First-principles data

1. Ca1 Ga1 O6 Sc1 Si1 (space group P2₁/c, #14), vanadium-on-scandium substitution: derived from HSE06, and from the study of a defect (r2SCAN, against HSE06's band edges) separation of the V acceptor level EA from the nearer of EV and EC 1.62 eV